[PET-OMAD-S (machine-learned potential)] BiNaS2 (R-3m, no. 166): cell volume V (hexagonal axes, Z = 3) = 358.8 Å³
[DFT (PBE)] GaIn2P3 (I-4m2, no. 119): cell volume V = 294.6 Å³, number of formula units Z = 2, volume per atom = 24.55 Å³
[DFT (PBEsol)] K2O (R-3m, no. 166): cell volume V (hexagonal axes, Z = 6) = 463.8 Å³
[r2SCAN+rVV10] Cr2Te4Zr (P-3m1, no. 164): cell volume V (7 atoms) = 176.5 Å³
[DFT (r2SCAN)] Ag3HfO5Rh (Cc, no. 9): cell volume V (Z = 8) = 1114 Å³
[r2SCAN+rVV10] SnS2 (I-42d): cell volume V (Z = 4) = 323.0 Å³
[r2SCAN+rVV10] Au4Bi2Sr3 (C2/m, no. 12): cell volume V = 498.8 Å³, number of atoms in the cell = 18
[DFT (r2SCAN)] GeO6Rb2Te (Imma, no. 74): cell volume V (40 atoms) = 558.4 Å³, volume per atom = 13.96 Å³
[DFT (PBEsol)] SrLaZn2Si2 (P-3m1): cell volume V (Z = 1) = 134.5 Å³
[r2SCAN+rVV10] BiBr3O3Y2 (Pmmn, no. 59): cell volume V (Z = 2) = 371.0 Å³, volume per atom = 20.61 Å³
[DFT (r2SCAN)] BaSi6ON8 (Imm2): cell volume V (Z = 2) = 382.1 Å³
[DFT (PBEsol)] F6MnZn (P312, no. 149): cell volume V = 89.68 Å³, number of formula units Z = 1
[DFT (r2SCAN)] LiNaO (F-43m, no. 216): cell volume V (Z = 4) = 135.7 Å³
[DFT (r2SCAN)] AsBr3Cl2Mg4 (P-62m, no. 189): cell volume V = 264.1 Å³, number of atoms in the cell = 10
[DFT (r2SCAN)] AsBr6Li2Rb (R-3, no. 148): cell volume V (hexagonal axes) = 978.3 Å³, number of formula units Z = 3
[DFT (r2SCAN)] CaH4N2 (I41/amd, no. 141): cell volume V = 273.3 Å³, number of atoms in the cell = 28, volume per atom = 9.760 Å³
[vdW-DF3-opt2] Hg3Se4Tl2 (C2/c, no. 15): cell volume V (36 atoms) = 1009 Å³, volume per atom = 28.03 Å³
[hybrid DFT (HSE06)] GaHf2N (P63/mmc, no. 194): cell volume V = 123.7 Å³, number of formula units Z = 2
[DFT (r2SCAN)] AlLiSe2 (P-3m1, no. 164): cell volume V (Z = 1) = 74.53 Å³
[DFT (PBEsol)] pyrite-type CdO2: cell volume V = 148.8 Å³, number of atoms in the cell = 12
[MACE-MPA-0 (machine-learned potential)] BaH4Sr (P4/mmm, no. 123): cell volume V = 112.7 Å³, number of formula units Z = 1
[PET-OMat-S (machine-learned potential)] Au3V (Pm-3m, no. 221): cell volume V (Z = 1) = 70.12 Å³
[MEAM (force field)] Fe3Mn2 (C2/m, no. 12): cell volume V (Z = 2) = 119.9 Å³, volume per atom = 11.99 Å³
[r2SCAN+D4] chalcopyrite ZnGeAs2 (I-42d): cell volume V = 356.3 Å³, number of formula units Z = 4
[HSE03] Ti3Pt (Pm-3n): cell volume V = 126.1 Å³, number of formula units Z = 2
[DFT (r2SCAN)] Zn15In2O18 (Amm2): cell volume V (70 atoms) = 833.7 Å³, volume per atom = 11.91 Å³
[DFT (r2SCAN)] Cu3IrO5 (P-1, no. 2): cell volume V (Z = 2) = 199.1 Å³, volume per atom = 11.06 Å³
[r2SCAN+U+rVV10] F8OV2 (Cc, no. 9): cell volume V (Z = 4) = 532.4 Å³
[PET-OMat-S (machine-learned potential)] Au2GaMg (Fm-3m, no. 225): cell volume V (Z = 4) = 283.4 Å³
[PET-OMAD-S (machine-learned potential)] Au6SnGe (Pmm2): cell volume V (8 atoms) = 142.3 Å³
[DFT (PBE)] B20 MnSi (P213, no. 198): cell volume V (Z = 4) = 92.32 Å³
[DFT (r2SCAN)] Ga2Hf3Ru (P4/mmm, no. 123): cell volume V = 106.3 Å³, number of formula units Z = 1